Simulation summary

crystal & symmetry & method & remark & result \\
\hline
B2 RhAl & - & DFT (PBEsol) & - & volume of the unit cell 26.24 Å³; number of formula units Z 1 \\
Pb$_6$As$_2$S$_{11}$ & P$\bar{3}$ & r2SCAN+rVV10 & - & cell volume (Z = 1) 554.0 Å³; volume per atom 29.16 Å³ \\
TaRuNiCu & Pmmm & r2SCAN+rVV10 & - & cell volume 52.22 Å³; number of atoms in the cell 4 \\
GaBAsSb & I212121 & B3PW91 & - & unit cell volume 325.1 Å³; number of formula units Z 4 \\
CaTaWC & Amm2 & r2SCAN meta-GGA & - & unit cell volume (Z = 16) 1245 Å³ \\
YNiGe3 & Cmmm & revPBE+D3 & - & unit cell volume (Z = 4) 347.8 Å³ \\
Ag$_2$CdO$_2$ & P4$_1$2$_1$2 & r2SCAN meta-GGA & - & unit-cell volume (20 atoms) 324.4 Å³; volume per atom 16.22 Å³ \\
M-type LuTaO$_4$ & - & SevenNet-l3i5+D3(BJ) (machine-learned potential) & - & conventional cell volume 282.3 Å³; number of formula units Z 4 \\
TlZnF3 & Pm-3m & DFT (PBEsol) & - & unit cell volume 69.53 Å³; number of formula units Z 1 \\
löllingite-type RuAs$_2$ & - & r2SCAN meta-GGA & - & unit cell volume (Z = 2) 101.2 Å³ \\
Ca6SiGeO2 & Imm2 & r2SCAN meta-GGA & - & cell volume V 415.9 Å³; number of formula units Z 2; volume per atom 20.80 Å³ \\
KLuO2 & P63/mmc & MACE-MPA-0 (machine-learned potential) & - & conventional cell volume 124.1 Å³; number of formula units Z 2 \\
Si$_3$CGe$_2$ & I$\bar{4}$m2 & MACE-MPA-0 (machine-learned potential) & doubtful: it relaxed to a cell whose proportions differ from the given one's by over 8% & cell volume V (Z = 2) 205.5 Å³ \\
In$_4$SbTe$_3$ & Pm$\bar{3}$m & r2SCAN+rVV10 & - & cell volume 233.3 Å³; number of formula units Z 1 \\
K$_2$Mg(CO$_3$)$_2$ & R$\bar{3}$m & revPBE+D3 & - & unit cell volume (hexagonal axes) 407.6 Å³; number of formula units Z 3 \\
MgCoMnF$_6$ & Pnc2 & r2SCAN+U & - & unit cell volume (Z = 4) 422.6 Å³ \\
Lu$_4$SeS$_4$ & I4/m & r2SCAN meta-GGA & - & conventional cell volume 394.9 Å³; number of formula units Z 2 \\
Ti$_5$NbN$_6$ & P$\bar{3}$m1 & DFT-LDA & - & volume of the unit cell (12 atoms) 111.5 Å³ \\
Nb$_2$CAs MAX phase & - & r2SCAN meta-GGA & - & volume of the unit cell (8 atoms) 115.0 Å³ \\
Mo$_2$N & R$\bar{3}$m & r2SCAN+rVV10 & - & unit cell volume (hexagonal axes, 9 atoms) 107.5 Å³ \\
ThTcCoSi2 & I-4m2 & r2SCAN meta-GGA & - & conventional cell volume (Z = 2) 166.7 Å³ \\
Ca2H3Br & P-3m1 & r2SCAN meta-GGA & - & volume of the conventional unit cell (6 atoms) 89.82 Å³ \\
La$_2$Mg$_3$ & P4/mmm & r2SCAN meta-GGA & - & conventional cell volume (Z = 2) 299.6 Å³; volume per atom 29.96 Å³ \\
LaNpAu4Ge4 & Cmmm & r2SCAN meta-GGA & - & volume of the unit cell 407.1 Å³; number of atoms in the cell 20; volume per atom 20.36 Å³ \\